DFT results

Q: What does HSE06 hybrid DFT give for TiVMo2N2 [Amm2]?
A: The unit cell volume is 138.6 Å³ and the number of formula units Z is 2.

Q: What does SevenNet-0 (machine-learned potential) give for the Pd-In-Sn compound Pd₃InSn [C2/m]?
A: The unit cell volume is 355.3 Å³ and the number of atoms in the cell is 20.

Q: What does DFT-LDA give for Si₅Ge₃ [P4̄3m]?
A: The unit cell volume is 162.6 Å³ and the number of formula units Z is 1.

Task: estimate the PET-OMat-S (machine-learned potential) result for the mercury zinc selenide Hg₃Zn₂Se₅ [Cm].
Answer: unit cell volume 553.9 Å³ and number of formula units Z 2

Q: What does r2SCAN meta-GGA give for the scandium zirconium platinum silicide ScZrPt₄Si₂ [Amm2]?
A: The unit cell volume is 255.8 Å³ and the number of formula units Z is 2.

Q: What does revTPSS give for calcite-type FeBO3 [R-3c]?
A: The unit cell volume (hexagonal axes) is 269.4 Å³ and the number of formula units Z is 6.

Q: What does PET-OMat-S (machine-learned potential) give for MnFeCo2 [Immm]?
A: The unit cell volume is 92.12 Å³, the number of formula units Z is 2 and the volume per atom is 11.52 Å³.

Task: estimate the GFN1-xTB (tight binding) result for the palladium nickel silicide PdNi₃Si₄ [Pm] (remark: doubtful: it relaxed to a cell whose proportions differ from the given one's by over 8%).
Answer: unit cell volume (Z = 1) 114.9 Å³ and volume per atom 14.36 Å³

Q: What does DFT (PBEsol) give for barium tetrafluorostannate [P2₁]?
A: The unit cell volume is 210.3 Å³ and the number of formula units Z is 2.

Q: What does DFT (PBE) give for Na2CrSiSe4 [Pc]?
A: The unit cell volume is 439.4 Å³ and the number of atoms in the cell is 16.

Q: What does r2SCAN+rVV10 give for the mercury iridium bromide HgIrBr₆ [C2/m]?
A: The unit cell volume (Z = 2) is 457.8 Å³.

Q: What does r2SCAN+rVV10 give for the manganese gallium sulfide Mn₂Ga₂S₅ [P3̄m1]?
A: The unit cell volume (Z = 1) is 177.6 Å³.

Q: What does r2SCAN meta-GGA give for Mg2Al [P63/mmc]?
A: The unit cell volume is 120.9 Å³, the number of formula units Z is 2 and the volume per atom is 20.15 Å³.

Q: What does r2SCAN meta-GGA give for the V-Fe-Os-Al compound VFeOsAl [F4̄3m]?
A: The unit cell volume (Z = 4) is 200.6 Å³.

Q: What does r2SCAN meta-GGA give for W₄CrFePtCu [Pbcm]?
A: The unit cell volume is 938.9 Å³ and the number of formula units Z is 8.

Q: What does r2SCAN+rVV10 give for RbKCl2 [R-3m]?
A: The unit cell volume (hexagonal axes) is 391.2 Å³, the number of formula units Z is 3 and the volume per atom is 32.60 Å³.